First-principles data

| Compound | Space group | Theory | Result |
|---|---|---|---|
| Ca-Y-Ir-Ga compound CaYIr₂Ga | Imm2 | OFR2 | unit cell volume 197.8 Å³; number of formula units Z 2 |
| GeBi₂S₂Te₂ | Imm2 | PBE | cell volume 476.6 Å³; number of formula units Z 2 |
| Ga₃Al₂N₃Sb₂ | R3m | PET-OMAD-S (machine-learned potential) | cell volume V (hexagonal axes, 30 atoms) 488.6 Å³ |
| Li₅Mg₄SiAs₃ | P4̄3m | r2SCAN | cell volume V (13 atoms) 242.8 Å³; volume per atom 18.68 Å³ |
| ZrTiZnGa | I-4m2 | rev-vdW-DF2 | unit cell volume 135.8 Å³; number of formula units Z 2 |
| Zr-Ti-Ag compound ZrTiAg | P4/nmm | PET-OMat-S (machine-learned potential) | unit cell volume 116.2 Å³; number of formula units Z 2 |
| Al₂O₃ (aluminum oxide) | R3̄ | SevenNet-0 (machine-learned potential) | unit cell volume (hexagonal axes) 275.2 Å³; number of atoms in the cell 30 |
| CdBeSSe | Pmn2₁ | SevenNet-0 (machine-learned potential) | unit cell volume (Z = 2) 171.2 Å³; volume per atom 21.40 Å³ |
| Au₃AsSe₄ | I4̄2m | r2SCAN | volume of the unit cell 409.5 Å³; number of atoms in the cell 16 |
| HfSeTe | P3m1 | PBE+D3(BJ) | conventional cell volume (Z = 3) 237.3 Å³ |
| La-Pt-Sn compound La₃Pt₂Sn₄ | C2/m | r2SCAN | unit cell volume 493.4 Å³; number of atoms in the cell 18; volume per atom 27.41 Å³ |
| ordered ZnSi₀.₂₅Ge₀.₇₅N₂ | P1 | PBE | unit cell volume 192.7 Å³; number of atoms in the cell 16 |
| gittinsite (CaZrSi₂O₇) | - | r2SCAN | cell volume V (22 atoms) 274.2 Å³ |
| La-Rh-Ga compound LaRhGa₂ | Cmmm | r2SCAN | unit cell volume 333.3 Å³; number of formula units Z 4 |
| TlAlPAs | Cm | PBEsol | volume of the unit cell 395.6 Å³; number of formula units Z 4; volume per atom 24.73 Å³ |
| KMg2Cd2P3 | R-3m | HISS | unit-cell volume (hexagonal axes, Z = 3) 570.1 Å³ |
| tantalum niobium tungsten selenide (TaNb₂WSe₈) | Pmm2 | rVV10 | conventional cell volume 271.5 Å³; number of formula units Z 1 |
| Ba6InBiSb | P-6 | r2SCAN | unit-cell volume (9 atoms) 401.1 Å³ |
| ordered PdIn₀.₅Ga₀.₅ | P4/mmm | SevenNet-l3i5 (machine-learned potential) | cell volume V 66.23 Å³; number of atoms in the cell 4 |
| InGaO3 | R-3 | SevenNet-0+D3(BJ) (machine-learned potential) | conventional cell volume (hexagonal axes) 341.8 Å³; number of atoms in the cell 30 |
| Cu₂ScInS₃Te | P1 | PBEsol | volume of the unit cell 172.8 Å³; number of formula units Z 1; volume per atom 21.60 Å³ |
| BaCd2Sb2 | P-3m1 | r²SCAN+rVV10 | volume of the conventional unit cell 160.6 Å³; number of atoms in the cell 5; volume per atom 32.12 Å³ |
| ThOS (thorium oxysulfide) | P4/nmm | r2SCAN | volume of the conventional unit cell (6 atoms) 107.1 Å³; volume per atom 17.85 Å³ |
| silver mercury tin selenide (Ag₄Hg₃Sn₂Se₉) | P1 | r²SCAN+rVV10 | unit cell volume (Z = 1) 484.7 Å³; volume per atom 26.93 Å³ |